Simulation summary

| Formula | Space group | Method | Elastic constant C11 [GPa] | Elastic constant C12 [GPa] | Elastic constant C13 [GPa] | Elastic constant C22 [GPa] | Elastic constant C23 [GPa] | Elastic constant C33 [GPa] |
|---|---|---|---|---|---|---|---|---|
| BC₉F₅KN₃ | P2₁/c | r²SCAN | 21.1 | 9.4 | 8.7 | 15.3 | 5.2 | 18.2 |